First-principles data

| Compound | Space group | Method | Result |
|---|---|---|---|
| Pb$_{2}$SnNbO$_{6}$ | P4/mmm | SevenNet-0 (machine-learned potential) | volume of the conventional unit cell (Z = 1) 140.5 Å³; volume per atom 14.05 Å³ |
| PdAu$_{3}$Al | C2/m | DFT (PBEsol) | volume of the conventional unit cell 319.8 Å³; number of formula units Z 4 |
| ordered Ga$_{0.5}$In$_{0.5}$Sb | F$\bar{4}$3m | DFT (PBEsol) | volume of the conventional unit cell 2023 Å³; number of atoms in the cell 64 |
| CsInZr$_{2}$O$_{6}$ | Immm | r²SCAN+rVV10 | volume of the conventional unit cell 694.0 Å³; number of atoms in the cell 40 |
| Pb$_{4}$Zn$_{2}$Se$_{5}$Te | P3m1 | BEEF-vdW | volume of the conventional unit cell 423.7 Å³; number of atoms in the cell 12 |
| CoBeGe$_{2}$P$_{4}$ | I$\bar{4}$ | DFT (r2SCAN) | volume of the conventional unit cell (Z = 2) 291.2 Å³ |
| La$_{3}$TiAl$_{2}$O$_{9}$ | P$\bar{3}$m1 | PET-OMat-S (machine-learned potential) | volume of the conventional unit cell (15 atoms) 172.5 Å³; volume per atom 11.50 Å³ |
| RuPb8 | P-62m | r²SCAN+SOC | volume of the conventional unit cell (9 atoms) 258.5 Å³ |
| InScGaAlO6 | R3 | DFT (PBE) | volume of the conventional unit cell (hexagonal axes) 329.2 Å³; number of formula units Z 3 |
| GeBiSbTe4 | R3m | DFT (LDA) | volume of the conventional unit cell (hexagonal axes, Z = 3) 638.7 Å³; volume per atom 30.41 Å³ |
| Ti$_{3}$Cd$_{2}$Al | P4mm | DFT (r2SCAN) | volume of the conventional unit cell (6 atoms) 107.7 Å³ |
| Sb$_{2}$Te$_{3}$ | P2$_{1}$/m | r²SCAN+D3(BJ) | volume of the conventional unit cell 347.4 Å³; number of formula units Z 2 |
| half-Heusler MgNiBi | F$\bar{4}$3m | DFT (LDA) | volume of the conventional unit cell 228.4 Å³; number of atoms in the cell 12 |
| Zr$_{5}$Se$_{6}$Te$_{4}$ | P$\bar{3}$m1 | rVV10 | volume of the conventional unit cell 421.9 Å³; number of formula units Z 1 |
| Cs$_{2}$PdTe$_{2}$ | C2/m | hybrid DFT (HSE06) | volume of the conventional unit cell 390.6 Å³; number of atoms in the cell 10 |
| SrAl$_{2}$ZrO$_{6}$ | I$\bar{4}$2m | rSCAN | volume of the conventional unit cell 202.8 Å³; number of formula units Z 2 |
| Y$_{2}$Co$_{3}$Al | R$\bar{3}$m | DFT (r2SCAN) | volume of the conventional unit cell (hexagonal axes, 18 atoms) 302.6 Å³; volume per atom 16.81 Å³ |
| Au$_{2}$Ag$_{3}$ | R$\bar{3}$m | hybrid DFT (HSE06) | volume of the conventional unit cell (hexagonal axes) 264.0 Å³; number of formula units Z 3 |
| ZrVSbO$_{7}$ | P2$_{1}$ | r²SCAN+rVV10 | volume of the conventional unit cell (Z = 2) 285.8 Å³ |
| B2 NiTi | - | PET-OMAD-S (machine-learned potential) | volume of the conventional unit cell (2 atoms) 26.20 Å³ |
| Ti2SiGe | Pmmm | DFT (LDA) | volume of the conventional unit cell 58.06 Å³; number of formula units Z 1 |
| Sn$_{4}$SiSe$_{6}$ | Cc | r²SCAN+rVV10 | volume of the conventional unit cell 1303 Å³; number of atoms in the cell 44; volume per atom 29.62 Å³ |
| Ca$_{6}$AgAuGa$_{4}$ | I4/mmm | DFT (PBEsol) | volume of the conventional unit cell (Z = 2) 564.2 Å³ |
| fergusonite LaNbO$_{4}$ | C2/c | DFT (r2SCAN) | volume of the conventional unit cell 335.7 Å³; number of formula units Z 4 |